1. LiCeCu2P2 [P-3m1]: PBEsol total spin moment per formula unit 0.74 μB
2. KNpGeBr6 [P-31c]: r2SCAN+U total spin moment per formula unit 4.00 μB